Task: estimate the r²SCAN result for GaAuYLi [F4̄3m].
Answer: distance to the next valence band 0.47 eV

Q: What does r²SCAN+rVV10 give for Sn₂H₃CPO₃Cl₂ [P1̄]?
A: The distance to the next valence band is 0.20 eV.

Task: estimate the r²SCAN+rVV10 result for C14H12ClNO2S [P-1].
Answer: distance to the next valence band 0.00 eV

Task: estimate the r²SCAN result for Zn₂Ag₂TeO₆ [C2/m].
Answer: distance to the next valence band 0.78 eV

Q: What does r²SCAN give for SnTi₄O₁₀ [P1̄]?
A: The distance to the next valence band is 0.03 eV.

Task: estimate the r²SCAN result for InSrRaSbO₆ [F4̄3m].
Answer: distance to the next valence band 0.00 eV

Task: estimate the r²SCAN+rVV10 result for C₁₃H₁₂N₄O [P1̄].
Answer: distance to the next valence band 0.09 eV

Task: estimate the r²SCAN result for Ba6W2ON6 [R-3].
Answer: distance to the next valence band 0.05 eV

Task: estimate the r²SCAN+rVV10 result for Cu₂AgCsS₂ [C2/m].
Answer: distance to the next valence band 0.06 eV

Q: What does r²SCAN+rVV10 give for AuKPSe₂S [C2/m]?
A: The distance to the next valence band is 0.22 eV.

Q: What does r²SCAN give for IrK₃O₃ [P6₃/mmc]?
A: The distance to the next valence band is 0.00 eV.

Q: What does r²SCAN give for ScZn₂AsO₆ [C2/c]?
A: The distance to the next valence band is 0.00 eV.

Task: estimate the r²SCAN result for Sr₉H₁₄O₂ [P3̄].
Answer: distance to the next valence band 0.39 eV

Q: What does r²SCAN give for Ca₂OTe [P4/nmm]?
A: The distance to the next valence band is 0.00 eV.

Q: What does r²SCAN+rVV10 give for TaIn₂RbCl₈ [P2/m]?
A: The distance to the next valence band is 0.71 eV.

Task: estimate the r²SCAN result for CaZn2N2 [P-3m1].
Answer: distance to the next valence band 0.00 eV

Task: estimate the r²SCAN+rVV10 result for C₁₃H₁₀O₃S₄ [P1̄].
Answer: distance to the next valence band 0.31 eV

Q: What does r²SCAN give for Mg₂AgF₅ [Cmcm]?
A: The distance to the next valence band is 0.00 eV.

Q: What does r²SCAN+rVV10 give for C₁₂H₁₃NO₄ [P1̄]?
A: The distance to the next valence band is 0.00 eV.

Task: estimate the r²SCAN+rVV10 result for Sr2IBrF2 [P4mm].
Answer: distance to the next valence band 0.00 eV

Q: What does r²SCAN give for Ba2LaNbO6 [R-3]?
A: The distance to the next valence band is 0.02 eV.

Q: What does r²SCAN give for GaAgCaF₆ [P3̄1c]?
A: The distance to the next valence band is 0.00 eV.

Q: What does r²SCAN give for WAgSbO₆ [P3̄1c]?
A: The distance to the next valence band is 0.11 eV.

Task: estimate the r²SCAN+rVV10 result for C₉H₁₇NO₆ [P2₁].
Answer: distance to the next valence band 0.00 eV